First-principles data

We ran DFT-r2SCAN on the V_Ga defect in gallium antimonide and found that its transition level above valence band (-2/-3) is 0.32 eV.